{"compound": "Sc2HfTe4", "space_group": "Cmmm", "method": "rev-vdW-DF2", "conventional cell volume (Z = 2) [Å³]": 389.4, "volume per atom [Å³]": 27.81}
{"compound": "Mg4SnPbO8", "space_group": "F-43m", "method": "DFT-PBE", "conventional cell volume [Å³]": 670.6, "number of formula units Z": 4}
{"compound": "K2HfCl2I4", "space_group": "C2/m", "method": "SevenNet-0 (machine-learned potential)", "conventional cell volume [Å³]": 715.8, "number of atoms in the cell": 18}
{"compound": "rhombohedral AgBiSe2", "space_group": "R-3m", "method": "DFT-PBEsol", "conventional cell volume (hexagonal axes) [Å³]": 285.0, "number of formula units Z": 3}
{"compound": "Tl2TiBr6", "space_group": "I4/m", "method": "r2SCAN+rVV10", "conventional cell volume (Z = 2) [Å³]": 535.0}
{"compound": "MgCrO2", "space_group": "P4/mmm", "method": "BLYP", "remark": "not the ground state", "conventional cell volume (4 atoms) [Å³]": 41.31}
{"compound": "K3Cl2Br", "space_group": "P-6m2", "method": "DFT-PBE", "conventional cell volume (Z = 1) [Å³]": 205.8, "volume per atom [Å³]": 34.29}
{"compound": "stannite Cu2CdSnS4", "space_group": "I-42m", "method": "DFT-HSE06", "conventional cell volume [Å³]": 344.4, "number of atoms in the cell": 16, "volume per atom [Å³]": 21.52}
{"compound": "Sc2HfC2I", "space_group": "P63/mmc", "method": "DFT-r2SCAN", "conventional cell volume (12 atoms) [Å³]": 197.6}
{"compound": "La2Cu2Cd", "space_group": "Immm", "method": "DFT-PBEsol", "conventional cell volume (Z = 2) [Å³]": 225.8}
{"compound": "hexagonal Li3P", "space_group": "P63/mmc", "method": "r2SCAN+rVV10", "conventional cell volume [Å³]": 115.7, "number of formula units Z": 2}
{"compound": "Ca2La2Rh", "space_group": "P4/mmm", "method": "mBEEF", "conventional cell volume [Å³]": 183.8, "number of atoms in the cell": 5}
{"compound": "NiNb2O6", "space_group": "P42/mnm", "method": "r2SCAN+U", "conventional cell volume [Å³]": 203.8, "number of formula units Z": 2}
{"compound": "Hf2Ti3Fe6Co2Sn3", "space_group": "R-3m", "method": "DFT-r2SCAN", "conventional cell volume (hexagonal axes, 48 atoms) [Å³]": 699.8}
{"compound": "SrCd2F6", "space_group": "P-31m", "method": "WC", "conventional cell volume [Å³]": 149.0, "number of atoms in the cell": 9}
{"compound": "Sr3SiO", "space_group": "Imma", "method": "MACE-MPA-0 (machine-learned potential)", "conventional cell volume [Å³]": 511.7, "number of atoms in the cell": 20, "volume per atom [Å³]": 25.58}